DFT results

ScVSbO6 [C2/c] by r2SCAN+U → distance to the convex hull 71 meV atom⁻¹, ρ 5.13 g cm⁻³, formation energy with SOC -2.529 eV per atom
RbVOCl4 [C2] by r2SCAN+rVV10 → distance to the convex hull 0.0 meV atom⁻¹, cohesive energy 3.88 eV per atom, ρ 2.91 g cm⁻³
C14H8CuN6O2 [P-1] by r2SCAN+rVV10 → distance to the convex hull 386 meV atom⁻¹, cohesive energy 5.24 eV per atom, ρ 1.90 g cm⁻³
HoYAc2O6 [P2_1/c] by DFT-r2SCAN (remark: 4f levels left out) → distance to the convex hull 0.0 meV atom⁻¹, ρ 8.40 g cm⁻³, formation energy with SOC -3.751 eV per atom
Cu2AlCrO4 [P-3m1] by r2SCAN+U → distance to the convex hull 9 meV atom⁻¹, ρ 5.41 g cm⁻³
K2LiGaSb2 [Ibam] by r2SCAN+rVV10 → distance to the convex hull 0.0 meV atom⁻¹, cohesive energy 2.63 eV per atom, ρ 3.73 g cm⁻³, formation energy with SOC -0.611 eV per atom
NaAl(AsO4)F [C2/c] by DFT-r2SCAN → distance to the convex hull 0.0 meV atom⁻¹, cohesive energy 4.92 eV per atom, ρ 3.91 g cm⁻³ [experiment: density = 3.9 g/cm³ (durangite, single crystal, approximate, from specific gravity)]
Cs2CoPd2S4 [Fmmm] by r2SCAN+rVV10 → distance to the convex hull 19 meV atom⁻¹, cohesive energy 3.95 eV per atom, ρ 4.83 g cm⁻³
NaLiUF6 [P4_2nm] by r2SCAN+U → distance to the convex hull 78 meV atom⁻¹, ρ 4.97 g cm⁻³
C22H24CuN14O6 [P-1] by r2SCAN+rVV10 → distance to the convex hull 224 meV atom⁻¹, cohesive energy 4.88 eV per atom, ρ 1.69 g cm⁻³
Cs2RbPuF6 [Fm-3m] by DFT-r2SCAN → distance to the convex hull 35 meV atom⁻¹, cohesive energy 4.45 eV per atom, ρ 4.92 g cm⁻³, formation energy with SOC -3.377 eV per atom
NaSr4F10 [C2/m] by DFT-r2SCAN → distance to the convex hull 14 meV atom⁻¹, cohesive energy 4.91 eV per atom, ρ 4.01 g cm⁻³